crystal	space group	case	functional	(0/+2) charge transition level above the VBM [eV]
BN	F-43m	Si on B's site next to interstitial H	r²SCAN	1.89